Simulation summary

| Crystal | Symmetry | Theory | Remark | Result |
|---|---|---|---|---|
| SrLaSiO3N(001) surface | Pnma | r2SCAN | - | surface energy 0.76 J/m² |
| FeIrGa | P-62m | r2SCAN | metallic, and in good metals electrons carry most of the heat | bulk over shear modulus 2.74; longitudinal sound speed 4.74 km/s; transverse sound speed 2.35 km/s; mean sound speed 2.64 km/s; Debye temperature 326 K; minimum lattice thermal conductivity 0.90 W/(m K) |